{"compound": "Na2SCl4IBr", "space_group": "I4", "method": "SOGGA", "remark": "doubtful", "direction-averaged hole mass m_h (harmonic mean) [mₑ]": 0.703}
{"compound": "NaCdSb", "space_group": "P6_3/mmc", "method": "MGGAC", "direction-averaged hole mass m_h (harmonic mean) [mₑ]": 0.178}
{"compound": "dry ice (carbon dioxide)", "system": "at 2 GPa", "method": "r2SCAN+D4", "remark": "doubtful", "direction-averaged hole mass m_h (harmonic mean) [mₑ]": 3.486}
{"compound": "MgSnSeTe", "space_group": "P6_3mc", "system": "using the CdSnSeTe cell parameters", "method": "GLLB-SC", "direction-averaged hole mass m_h (harmonic mean) [mₑ]": 0.514}
{"compound": "Li2SrGeSe4", "space_group": "I-42m", "system": "at 2 GPa", "method": "AM05", "direction-averaged hole mass m_h (harmonic mean) [mₑ]": 0.602}
{"compound": "cubic perovskite barium metasilicate", "space_group": "Pm-3m", "method": "MS2", "remark": "doubtful", "direction-averaged hole mass m_h (harmonic mean) [mₑ]": 0.899}
{"compound": "beta-CuCNS", "space_group": "P6_3mc", "system": "uniaxial strain ∥ [11-20]: -1.5%", "method": "PBEsol", "direction-averaged hole mass m_h (harmonic mean) [mₑ]": 0.762, "E_strain [meV atom⁻¹]": 0.487, "uniaxial stress σ (positive in tension) [GPa]": -0.564}
{"compound": "ScAg3As2O8", "space_group": "C2/m", "system": "(100) biaxial strain, ε = +1.6%", "method": "PBEsol", "remark": "doubtful", "direction-averaged hole mass m_h (harmonic mean) [mₑ]": 3.051}
{"compound": "potassium tantalate (KTaO3)", "space_group": "Pm-3m", "method": "mBJ+SOC", "remark": "doubtful", "direction-averaged hole mass m_h (harmonic mean) [mₑ]": 1.711}
{"compound": "MgZnGe2As4", "space_group": "Pc", "method": "optB88-vdW", "direction-averaged hole mass m_h (harmonic mean) [mₑ]": 0.093}
{"compound": "C5H10N2Se2", "space_group": "C2/c", "system": "using the C5H10N2S2 cell parameters", "method": "rVV10", "direction-averaged hole mass m_h (harmonic mean) [mₑ]": 2.942}
{"compound": "TlAsF4", "space_group": "C2", "method": "WC", "remark": "doubtful", "direction-averaged hole mass m_h (harmonic mean) [mₑ]": 4.797}
{"compound": "Zn3STe2", "space_group": "P6_3mc", "method": "mTASK", "direction-averaged hole mass m_h (harmonic mean) [mₑ]": 0.333}
{"compound": "In2LuAlSe2S4", "space_group": "P1", "method": "PBEsol", "direction-averaged hole mass m_h (harmonic mean) [mₑ]": 0.844, "G_H [GPa]": 29.97, "Young's modulus (Voigt–Reuss–Hill average) [GPa]": 79.57, "highest phonon frequency at q = 0 for the cell used in the calculation [cm⁻¹]": 334.9, "alloy formation enthalpy from the R3 parent compounds In2LuAlS6 and In2LuAlSe6 [meV atom⁻¹]": 7.849, "Poisson's ratio from the Hill-averaged bulk and shear moduli": 0.328}
{"compound": "BeZn3S2Se2", "space_group": "R3m", "method": "SG4", "direction-averaged hole mass m_h (harmonic mean) [mₑ]": 0.362}
{"compound": "Bi2InS4Cl", "space_group": "C2/m", "method": "r2SCAN", "remark": "doubtful", "direction-averaged hole mass m_h (harmonic mean) [mₑ]": 0.856}
{"compound": "rubidium tellurate (Rb2TeO4)", "space_group": "I4/mmm", "method": "LDA", "direction-averaged hole mass m_h (harmonic mean) [mₑ]": 2.085}
{"compound": "ordered CuI0.25Cl0.75", "space_group": "P-43m", "method": "GFN1-xTB (tight binding)", "direction-averaged hole mass m_h (harmonic mean) [mₑ]": 1.949, "G_H [GPa]": 14.11, "Young's modulus (Voigt–Reuss–Hill average) [GPa]": 39.12, "highest phonon frequency at q = 0 for the cell used in the calculation [cm⁻¹]": 237.8, "alloy formation enthalpy from the F-43m parent compounds CuI and CuCl [meV atom⁻¹]": 10.08, "Poisson's ratio from the Hill-averaged bulk and shear moduli": 0.386}
{"compound": "Ca2Cd3Se4Te", "space_group": "Cm", "method": "MN15-L", "direction-averaged hole mass m_h (harmonic mean) [mₑ]": 0.609}
{"compound": "AgGa2PSe2", "space_group": "I-4m2", "method": "PBEsol", "remark": "doubtful: the gap is so narrow that the bands may be inverted", "direction-averaged hole mass m_h (harmonic mean) [mₑ]": 0.102}
{"compound": "Y2Sc2InN5", "space_group": "R3m", "method": "PBEsol", "direction-averaged hole mass m_h (harmonic mean) [mₑ]": 0.415, "G_H [GPa]": 116.9, "Young's modulus (Voigt–Reuss–Hill average) [GPa]": 290.1, "elastic tensor component C11 [GPa]": 358.3, "elastic tensor component C12 [GPa]": 107.8}
{"compound": "Al4SiGeS10", "space_group": "P1", "method": "HSE06", "remark": "doubtful", "direction-averaged hole mass m_h (harmonic mean) [mₑ]": 1.079}
{"compound": "Al4PAs2Sb", "space_group": "R3m", "method": "PBEsol", "direction-averaged hole mass m_h (harmonic mean) [mₑ]": 0.263, "G_H [GPa]": 37.11, "Young's modulus (Voigt–Reuss–Hill average) [GPa]": 94.37, "elastic tensor component C11 [GPa]": 124.8, "elastic tensor component C12 [GPa]": 43.34}
{"compound": "GaPSiTe", "space_group": "P3m1", "method": "r2SCAN+D3(BJ)", "direction-averaged hole mass m_h (harmonic mean) [mₑ]": 0.357}
{"compound": "SrAgTeCl", "space_group": "P4/nmm", "method": "TPSS", "direction-averaged hole mass m_h (harmonic mean) [mₑ]": 0.513}
{"compound": "GaAl3P3Sb", "space_group": "Pmm2", "method": "OFR2", "remark": "doubtful", "direction-averaged hole mass m_h (harmonic mean) [mₑ]": 0.378}
{"compound": "KTlGeCl5Br", "space_group": "Imm2", "method": "rev-vdW-DF2", "remark": "doubtful", "direction-averaged hole mass m_h (harmonic mean) [mₑ]": 1.186}
{"compound": "CsYCdI6", "space_group": "P312", "method": "LDA", "direction-averaged hole mass m_h (harmonic mean) [mₑ]": 1.357, "elastic tensor component C11 [GPa]": 23.66, "elastic tensor component C12 [GPa]": 13.00, "elastic tensor component C13 [GPa]": 12.13, "elastic tensor component C33 [GPa]": 7.83}
{"compound": "hexagonal gadolinium oxide", "system": "(11-20) biaxial strain, ε = +1.6%", "method": "r2SCAN", "direction-averaged hole mass m_h (harmonic mean) [mₑ]": 1.024, "highest spin moment of any atom [μB]": 6.751}
{"compound": "AgZnGaS3", "space_group": "Cm", "system": "+2% biaxial strain in the (001) plane", "method": "mBJ", "remark": "doubtful", "direction-averaged hole mass m_h (harmonic mean) [mₑ]": 1.633}
{"compound": "Ba2GaNbO6", "space_group": "Fm-3m", "method": "r2SCAN+rVV10", "remark": "doubtful", "direction-averaged hole mass m_h (harmonic mean) [mₑ]": 1.343}
{"compound": "KIF2", "space_group": "P6_3/mmc", "method": "PBEsol", "direction-averaged hole mass m_h (harmonic mean) [mₑ]": 1.169, "elastic tensor component C11 [GPa]": 24.93, "elastic tensor component C12 [GPa]": 10.58, "elastic tensor component C13 [GPa]": 13.72, "elastic tensor component C33 [GPa]": 29.94}